DFT results

Task: estimate the r2SCAN result for Ag4MgCa2Ba (#166).
Answer: λ at the reflectance dip 670 nm and reflectance R(λ_dip) 66 %

Q: What does r2SCAN give for a SnCuLa3S7(11-20) slab (#173) (outermost layer La, subsurface La and 2 S)?
A: The filled surface-state position with respect to the VB maximum is 0.47 eV, the E_CBM − ESS (lowest unoccupied surface state) is 0.64 eV and the isotropic surface stress f (tensile positive) is 0.3 N/m.

Q: What does r2SCAN+rVV10 give for a-S79Sb21 (remark: a learned potential made the glass; its conductivities tend to be high)?
A: The Cahill-Pohl lower limit to the thermal conductivity at room temperature is 0.32 W/m·K, the high-temperature minimum thermal conductivity (Cahill model) is 0.32 W/m·K, the P-wave velocity VP is 2.52 km s⁻¹ and the shear-wave velocity VS is 1.36 km s⁻¹.

Task: estimate the HSEsol result for Mo2BaF8 (#71) (remark: not the ground state).
Answer: theoretical energy gap 3.3 eV

Task: estimate the vdW-DF-cx result for Bi4Te3S3 (#160).
Answer: magnetic moment per atom 0.0 μB per atom

Task: estimate the r2SCAN result for Sr2Ge3O8 (#12).
Answer: E_hull 51 meV per atom, energy of cohesion 5.23 eV/atom and mass per unit volume 5.27 g/cm^3

Task: estimate the LDA result for Tl2SrPbBr6 (R3).
Answer: hole effective mass (harmonic mean over directions) 1.758 m₀ and excess enthalpy over a mechanical mixture of R3c TlPbBr3 and R3c TlSrBr3 4.561 meV per atom

Task: estimate the PBEsol result for In2LaRbCl6 (#146) (-0.8% biaxial strain in the (10-10) plane).
Answer: wavenumber of the lowest-lying optical phonon at the Brillouin zone centre (negative if imaginary) 42.27 1/cm, direction-averaged optical dielectric constant 3.337 and n∞ (orientational average) 1.827